Computed values

PET-OMat-S (machine-learned potential) run on ordered Mg0.5Cd0.5CuO2 (space group Pm, no. 6) finished: unit cell volume = 102.5 Å³, number of atoms in the cell = 8, volume per atom = 12.81 Å³
DFT-r2SCAN run on Be2InO2(PO4) (space group C2/c) finished: unit cell volume (Z = 4) = 446.4 Å³
DFT-HSE06 run on tetragonal YSi2 finished: unit cell volume = 229.1 Å³, number of formula units Z = 4, volume per atom = 19.09 Å³
DFT-PBEsol run on ordered AlP0.5As0.5 (space group P-4m2, no. 115) finished: unit cell volume = 86.62 Å³, number of atoms in the cell = 4
PET-OMAD-S (machine-learned potential) run on Sc2InN3 (space group P-3m1) finished: unit cell volume = 69.67 Å³, number of atoms in the cell = 6, volume per atom = 11.61 Å³
DFT-r2SCAN run on FeRhSn4 (space group I422, no. 97) finished: unit cell volume = 236.4 Å³, number of atoms in the cell = 12
DFT-PBEsol run on CsBaSb (space group P4/nmm, no. 129) finished: unit cell volume (6 atoms) = 310.1 Å³, volume per atom = 51.68 Å³
SevenNet-0 (machine-learned potential) run on Cu3Ga (space group Pm-3m) finished: unit cell volume (Z = 1) = 50.12 Å³
MACE-MPA-0 (machine-learned potential) run on mattagamite (CoTe2) finished: unit cell volume (6 atoms) = 130.5 Å³, volume per atom = 21.75 Å³
PET-OMat-S (machine-learned potential) run on YAl5N6 (space group P3m1, no. 156) finished: unit cell volume = 141.1 Å³, number of formula units Z = 1
r²SCANh run on La10OSe14 (space group I41/acd, no. 142) finished: unit cell volume (Z = 8) = 5406 Å³
DFT-r2SCAN run on NaSi (space group C2/c, no. 15) finished: unit cell volume (32 atoms) = 757.8 Å³